First-principles data

r2SCAN+rVV10 gives monoclinic As1 P1 Pd1 (Cc) a unit cell volume of 217.7 Å³ and a number of formula units Z of 4.

r2SCAN predicts that Ti2Ni2Ag (P4/mbm) has a unit cell volume (10 atoms) of 141.0 Å³ and a volume per atom of 14.10 Å³.